Computed values

When BaRh5As3 (Cmcm, orthorhombic) is calculated with r2SCAN, the real part of the relative permittivity at 633 nm is 0.03 and the imaginary permittivity ε″ at 633 nm is 24.

When P6_3/mcm Hf5Al3N(10-10) with a Fm-3m Pt(110) overlayer is calculated with r2SCAN+rVV10, the work of separation is 5.44 J/m^2, the d_min (film–substrate) is 2.41 Å and the ΔΦ (film relative to the substrate) is 0.708 eV.